compound  symmetry  theory  remark  energy relative to wurtzite [meV per atom]
ZnO (zinc monoxide)  #216  GGA-PBE  -  7.07
CdSe (cadmium(II) selenide)  #225  GGA-PBE  doubtful: it includes the strain energy of another functional's geometry  147.5